Computed values

When Re_Pd in orthorhombic PdSe₂ (1 in 8) is calculated with DFT (PBEsol), the calculated energy separation between the highest filled and lowest empty states is 0.000 eV.

We ran hybrid DFT (HSE06) on Hg₁₁LiSe₆Te₆ (space group Cm, No. 8) (close pair) and found that its calculated energy separation between the highest filled and lowest empty states is 0.000 eV.

We ran sX-LDA on Fe_Mo (site 1 of 2) in SnMo₂S₆ (space group P3m1, No. 156) (1 in 8) (remark: doubtful: the moment doesn't fit the electron count, so bands are partly filled on this k-mesh) and found that its calculated energy separation between the highest filled and lowest empty states is 0.000 eV, its total spin magnetic moment of the cell is 2.501 μ_B and its largest local magnetic moment (spin contribution) is 4.109 μ_B.

We ran DD-RSH-CAM on Si_S (site 4 of 5) in ZnS (space group Cm, No. 8) (1 in 20) and found that its calculated energy separation between the highest filled and lowest empty states is 0.000 eV.

We ran hybrid DFT (HSE06) on a neutral H interstitial in SrCaCu2F8 (space group I-4) (24-atom cell) and found that its calculated energy separation between the highest filled and lowest empty states is 0.800 eV, its total spin magnetic moment of the cell is 3 μ_B and its largest local magnetic moment (spin contribution) is 0.832 μ_B.

We ran r2SCAN+rVV10 on Si_As (5-fold site) in Ni₃PdTiZrHfAs₄ (space group P1, No. 1) (1 in 12) and found that its calculated energy separation between the highest filled and lowest empty states is 0.000 eV.

When In₂Cd₃O₆ (space group R3m, No. 160) is calculated with DFT (PBEsol), the calculated energy separation between the highest filled and lowest empty states is 0.000 eV.

When rock salt ScN is calculated with DFT (PBEsol), the calculated energy separation between the highest filled and lowest empty states is 0.136 eV.